## La5PTe4 (I4/mmm)
r2SCAN+rVV10 results
remark: metallic, and in good metals electrons carry most of the heat
B/G ratio: 2.05
longitudinal sound velocity: 4.03 km/s
shear sound velocity: 2.19 km/s
average speed of sound: 2.44 km/s
Debye temperature: 228 K
minimum lattice thermal conductivity κ_min: 0.46 W m-1 K-1

## Ba3Ga2(HPO3)6 (R-3)
r2SCAN results
B/G ratio: 1.92
longitudinal sound velocity: 5.36 km/s
shear sound velocity: 2.97 km/s
average speed of sound: 3.31 km/s
Debye temperature: 420 K
minimum lattice thermal conductivity κ_min: 1.1 W m-1 K-1

## ordered Hg0.75Zn0.25S (P-43m)
r2SCAN+rVV10 results
B/G ratio: 3.94
longitudinal sound velocity: 3.58 km/s
shear sound velocity: 1.56 km/s
average speed of sound: 1.76 km/s
Debye temperature: 182 K
minimum lattice thermal conductivity κ_min: 0.45 W m-1 K-1

## Gd3NSe3 (Pnma)
r2SCAN results
B/G ratio: 1.95
longitudinal sound velocity: 3.80 km/s
shear sound velocity: 2.10 km/s
average speed of sound: 2.34 km/s
Debye temperature: 241 K
minimum lattice thermal conductivity κ_min: 0.54 W m-1 K-1

## δ-zinc dicyanoaurate(I)
r2SCAN results
B/G ratio: 2.99
longitudinal sound velocity: 2.61 km/s
shear sound velocity: 1.25 km/s
average speed of sound: 1.41 km/s
Debye temperature: 158 K
minimum lattice thermal conductivity κ_min: 0.40 W m-1 K-1

## ScCo4Ge6 (I-42m)
r2SCAN results
remark: metallic, and in good metals electrons carry most of the heat
B/G ratio: 2.25
longitudinal sound velocity: 5.65 km/s
shear sound velocity: 2.99 km/s
average speed of sound: 3.34 km/s
Debye temperature: 407 K
minimum lattice thermal conductivity κ_min: 1.1 W m-1 K-1

## Ca3Cu2Ga7 (R-3m)
r2SCAN results
remark: metallic, and in good metals electrons carry most of the heat
B/G ratio: 1.55
longitudinal sound velocity: 4.81 km/s
shear sound velocity: 2.83 km/s
average speed of sound: 3.14 km/s
Debye temperature: 354 K
minimum lattice thermal conductivity κ_min: 0.84 W m-1 K-1

## thortveitite-type dicalcium diarsenate
r2SCAN results
B/G ratio: 2.28
longitudinal sound velocity: 6.25 km/s
shear sound velocity: 3.29 km/s
average speed of sound: 3.68 km/s
Debye temperature: 450 K
minimum lattice thermal conductivity κ_min: 1.2 W m-1 K-1

## ZrTiRh (Imma)
r2SCAN results
remark: metallic, and in good metals electrons carry most of the heat
B/G ratio: 2.28
longitudinal sound velocity: 5.78 km/s
shear sound velocity: 3.04 km/s
average speed of sound: 3.40 km/s
Debye temperature: 390 K
minimum lattice thermal conductivity κ_min: 0.98 W m-1 K-1

## ScZr2Pd2 (P4/mbm)
r2SCAN results
remark: metallic, and in good metals electrons carry most of the heat
B/G ratio: 3.64
longitudinal sound velocity: 4.84 km/s
shear sound velocity: 2.17 km/s
average speed of sound: 2.45 km/s
Debye temperature: 269 K
minimum lattice thermal conductivity κ_min: 0.70 W m-1 K-1

## Mg4PdGa (I422)
r2SCAN results
remark: metallic, and in good metals electrons carry most of the heat
B/G ratio: 2.82
longitudinal sound velocity: 4.88 km/s
shear sound velocity: 2.39 km/s
average speed of sound: 2.69 km/s
Debye temperature: 299 K
minimum lattice thermal conductivity κ_min: 0.75 W m-1 K-1

## LaCoRuGe2 (I-4m2)
r2SCAN results
remark: metallic, and in good metals electrons carry most of the heat
B/G ratio: 1.70
longitudinal sound velocity: 5.12 km/s
shear sound velocity: 2.94 km/s
average speed of sound: 3.26 km/s
Debye temperature: 371 K
minimum lattice thermal conductivity κ_min: 0.89 W m-1 K-1

## ZrFe5Al7 (Imm2)
r2SCAN results
remark: metallic, and in good metals electrons carry most of the heat
B/G ratio: 1.41
longitudinal sound velocity: 7.00 km/s
shear sound velocity: 4.23 km/s
average speed of sound: 4.67 km/s
Debye temperature: 577 K
minimum lattice thermal conductivity κ_min: 1.5 W m-1 K-1

## Ti2Cu4GaAl (P4/mmm)
r2SCAN results
remark: metallic, and in good metals electrons carry most of the heat
B/G ratio: 2.51
longitudinal sound velocity: 5.74 km/s
shear sound velocity: 2.93 km/s
average speed of sound: 3.28 km/s
Debye temperature: 412 K
minimum lattice thermal conductivity κ_min: 1.1 W m-1 K-1

## sodium hydrogen fluoride (Pnnm)
r2SCAN results
B/G ratio: 2.42
longitudinal sound velocity: 4.92 km/s
shear sound velocity: 2.54 km/s
average speed of sound: 2.84 km/s
Debye temperature: 382 K
minimum lattice thermal conductivity κ_min: 1.1 W m-1 K-1

## Co3Ni7 (Amm2)
r2SCAN results
remark: metallic, and in good metals electrons carry most of the heat
B/G ratio: 2.06
longitudinal sound velocity: 6.25 km/s
shear sound velocity: 3.39 km/s
average speed of sound: 3.79 km/s
Debye temperature: 513 K
minimum lattice thermal conductivity κ_min: 1.5 W m-1 K-1

## helvine (Be3Mn4Si3O12S)
r2SCAN+U results
B/G ratio: 2.55
longitudinal sound velocity: 7.54 km/s
shear sound velocity: 3.83 km/s
average speed of sound: 4.29 km/s
Debye temperature: 552 K
minimum lattice thermal conductivity κ_min: 1.6 W m-1 K-1

## CaNi2Si (Pmmn)
r2SCAN results
remark: metallic, and in good metals electrons carry most of the heat
B/G ratio: 2.30
longitudinal sound velocity: 5.30 km/s
shear sound velocity: 2.78 km/s
average speed of sound: 3.11 km/s
Debye temperature: 362 K
minimum lattice thermal conductivity κ_min: 0.92 W m-1 K-1

## Ba2ZnGa3Al4 (P-4m2)
r2SCAN results
remark: metallic, and in good metals electrons carry most of the heat
B/G ratio: 1.61
longitudinal sound velocity: 4.57 km/s
shear sound velocity: 2.67 km/s
average speed of sound: 2.96 km/s
Debye temperature: 312 K
minimum lattice thermal conductivity κ_min: 0.69 W m-1 K-1

## DyScSb (P4/nmm)
r2SCAN+rVV10 results
remark: metallic, and in good metals electrons carry most of the heat
B/G ratio: 1.60
longitudinal sound velocity: 4.42 km/s
shear sound velocity: 2.58 km/s
average speed of sound: 2.86 km/s
Debye temperature: 291 K
minimum lattice thermal conductivity κ_min: 0.62 W m-1 K-1

## Sc5MgAl4 (P4/mmm)
r2SCAN results
remark: metallic, and in good metals electrons carry most of the heat
B/G ratio: 1.69
longitudinal sound velocity: 6.67 km/s
shear sound velocity: 3.84 km/s
average speed of sound: 4.26 km/s
Debye temperature: 468 K
minimum lattice thermal conductivity κ_min: 1.1 W m-1 K-1

## K3FeS3 (P21/c)
r2SCAN+rVV10 results
B/G ratio: 2.16
longitudinal sound velocity: 3.97 km/s
shear sound velocity: 2.12 km/s
average speed of sound: 2.37 km/s
Debye temperature: 236 K
minimum lattice thermal conductivity κ_min: 0.51 W m-1 K-1

## MgCrF5 (P2_1/c)
r2SCAN+U results
B/G ratio: 1.35
longitudinal sound velocity: 5.63 km/s
shear sound velocity: 3.43 km/s
average speed of sound: 3.79 km/s
Debye temperature: 496 K
minimum lattice thermal conductivity κ_min: 1.3 W m-1 K-1

## Y3GaN (Cmcm)
r2SCAN results
B/G ratio: 1.48
longitudinal sound velocity: 5.50 km/s
shear sound velocity: 3.28 km/s
average speed of sound: 3.63 km/s
Debye temperature: 389 K
minimum lattice thermal conductivity κ_min: 0.87 W m-1 K-1